| Formula | Symmetry | Functional | Result |
|---|---|---|---|
| In6PtSr2 | P-3m1, #164 | DFT (r2SCAN) | resistivity times mean free path along worst axis 18.7 ×10⁻¹⁶ Ω m² |
| InPt4Ca | F-43m, #216 | DFT (r2SCAN) | mean Bader charge (Ca) 1.43 e; mean Bader charge (Pt) -0.55 e; mean Bader charge (In) 0.76 e |
| TlHgSnBr5 | C2/c | r²SCAN+rVV10 | mean Bader charge (Tl) 0.73 e; mean Bader charge (Hg) 0.71 e; mean Bader charge (Sn) 1.21 e; mean Bader charge (Br) -0.53 e |
| Sc12Co6Ge | Im-3 | DFT (r2SCAN) | Curie temperature 153 K; mean field temperature 223 K; Curie Weiss temperature 223 K |